DFT results

FePt12Ga3 (P4/mmm) by DFT (r2SCAN) => energy above hull 14 meV/atom, cohesive energy 5.50 eV/atom, states at Fermi level 0.63 per eV per atom, unenhanced Sommerfeld coefficient 23.7 mJ/(mol K²), density 18.2 g/cm³, formation energy with spin-orbit coupling -0.393 eV/atom
CaAg₅Ga₇ (Imm2, orthorhombic) by DFT (r2SCAN) => energy above hull 72 meV/atom, cohesive energy 2.89 eV/atom, states at Fermi level 0.27 per eV per atom, unenhanced Sommerfeld coefficient 8.2 mJ/(mol K²), density 7.50 g/cm³
CaNiGa (P4/nmm, tetragonal) by DFT (r2SCAN) => energy above hull 26 meV/atom, cohesive energy 3.64 eV/atom, states at Fermi level 0.72 per eV per atom, unenhanced Sommerfeld coefficient 5.10 mJ/(mol K²), density 4.70 g/cm³
Y₄GeN₃ (P6₃/mmc, hexagonal) by DFT (r2SCAN) => energy above hull 75 meV/atom, cohesive energy 5.98 eV/atom, states at Fermi level 0.14 per eV per atom, unenhanced Sommerfeld coefficient 2.56 mJ/(mol K²), density 5.78 g/cm³
YIr2Al2 (P4/nmm) by DFT (r2SCAN) => energy above hull 35 meV/atom, cohesive energy 6.10 eV/atom, states at Fermi level 0.41 per eV per atom, unenhanced Sommerfeld coefficient 4.85 mJ/(mol K²), density 9.82 g/cm³, formation energy with spin-orbit coupling -0.971 eV/atom
Au8Zn2Ge (Cm) by DFT (r2SCAN) => energy above hull 42 meV/atom, cohesive energy 3.18 eV/atom, states at Fermi level 0.25 per eV per atom, unenhanced Sommerfeld coefficient 6.5 mJ/(mol K²), density 15.46 g/cm³, formation energy with spin-orbit coupling -0.071 eV/atom
MgFe₃Ru₃P₄ (P6̄m2, hexagonal) by DFT (r2SCAN) => energy above hull 87 meV/atom, cohesive energy 4.83 eV/atom, states at Fermi level 0.53 per eV per atom, unenhanced Sommerfeld coefficient 13.8 mJ/(mol K²), density 7.27 g/cm³
RhPd₃Si₂ (Pmc2₁, orthorhombic) by DFT (r2SCAN) => energy above hull 15 meV/atom, cohesive energy 5.22 eV/atom, states at Fermi level 0.24 per eV per atom, unenhanced Sommerfeld coefficient 3.36 mJ/(mol K²), density 9.54 g/cm³
Sr₄Rh₃O₁₀ (I4/mmm, tetragonal) by DFT (r2SCAN) => energy above hull 51 meV/atom, cohesive energy 5.00 eV/atom, states at Fermi level 0.56 per eV per atom, unenhanced Sommerfeld coefficient 22.4 mJ/(mol K²), density 6.25 g/cm³
MgAu₈Ge₂ (C2/m, monoclinic) by DFT (r2SCAN) => energy above hull 93 meV/atom, cohesive energy 3.41 eV/atom, states at Fermi level 0.33 per eV per atom, unenhanced Sommerfeld coefficient 8.6 mJ/(mol K²), density 14.36 g/cm³, formation energy with spin-orbit coupling -0.064 eV/atom
Rh₅Ga₂Al (Pbam, orthorhombic) by DFT (r2SCAN) => energy above hull 16 meV/atom, cohesive energy 5.20 eV/atom, states at Fermi level 0.57 per eV per atom, unenhanced Sommerfeld coefficient 10.72 mJ/(mol K²), density 10.37 g/cm³
CeRhAl (Pnma, orthorhombic) by DFT (r2SCAN) => energy above hull 0.0 meV/atom, cohesive energy 5.22 eV/atom, states at Fermi level 1.11 per eV per atom, unenhanced Sommerfeld coefficient 7.86 mJ/(mol K²), density 7.56 g/cm³